DFT results

Task: estimate the G0W0 from r2SCAN, with spin-orbit coupling where it matters, averaged at 300 K, over all directions result for LuBi3O6 [R-3, #148].
Answer: avg. m_h* at the G0W0 level 5.61 m0